Formula, Symmetry, Case, Theory, Result
sodium europium fluoride Na3EuF6, "R-3, No. 148", -, r2SCAN shifted to the HSE06 gap, n(0) 1.34; high-frequency dielectric constant 1.81; n at 589 nm 1.35; Δn(λ → ∞) 0.028; optical birefringence at 589 nm 0.029; Abbe's number 110
titanium ruthenium antimonide Ti16Ru15Sb, "Fm-3m, No. 225", -, DFT (r2SCAN), total magnetic moment per atom 0.00 μB/atom
K2PdS2O8, "P-1, No. 2", -, r2SCAN shifted to the HSE06 gap, "direct optical absorption onset E_onset at 1 μm⁻¹ 3.77 eV; calculated optical absorption onset relative to E_g 0.05 eV; direct optical absorption onset E_onset at 10 μm⁻¹ 5.06 eV; linear absorption coefficient (direct transitions, 589 nm) 0.00 per μm; ideal solar cell efficiency for a 0.5 μm thick absorber with direct absorption only 0.3 %"
K2HfF6, Fm-3m, -, DFT (r2SCAN), number of electrons in occupied 3p states per K atom 6.0; K 3p-band center vs. VBM (occupied states) -9.41 eV; number of electrons in occupied 5d states per Hf atom 1.5; Hf 5d-band center vs. VBM (occupied states) -1.91 eV; number of electrons in occupied 2p states per F atom 5.6; F 2p-band center vs. VBM (occupied states) -0.90 eV
Ca3Sr3Li8Si4N12, "P1, No. 1", -, "an estimate of Ce³⁺'s light (r2SCAN+U ΔSCF and a learned potential's force constants, scaled to measurement)", estimated Ce³⁺ 5d→4f emission energy 1.44 eV
Sr3SnN, C2/m, -, hybrid DFT (HSE06), calculated smallest direct gap 0.71 eV; calculated E_g^SOC 0.43 eV; calculated E_g^dir (with SOC) 0.64 eV
nickel zirconium sulfide NiZr2S4, "Cm, No. 8", T/K = 600, DFT (r2SCAN), cutoff frequency for 50% of the phonon heat transport in 100 nm grains 66 1/cm; cutoff frequency for 90% of the phonon heat transport in 100 nm grains 125 1/cm
cesium thorium antimonide CsTh2Sb3, "P21/m, No. 11", -, r2SCAN+rVV10, formation energy per atom -0.88 eV per atom